Simulation summary

Compound; Space group; Theory; Result
La2PbSnO6; R-3; DFT (LDA); lowest Γ-point phonon frequency excluding acoustic modes (imaginary reported as negative) 80.85 1/cm
RbHO; Cmc21; DFT-r2SCAN; "lowest Γ-point phonon frequency excluding acoustic modes (imaginary reported as negative) 59.10 1/cm; orientationally averaged electronic relative permittivity εr,∞ 2.476; long-wavelength refractive index n∞ averaged over polarisation directions 1.573"